Formula; Space group; Case; Theory; Electronic density of states near the Fermi level (within about 0.4 eV) [states/eV per atom]
cubic V₆IrAl; Pm3̄, No. 200; neutral vacancy on the vanadium sublattice (v_V), cell size N_atoms = 32; DFT-HSE06; 0.646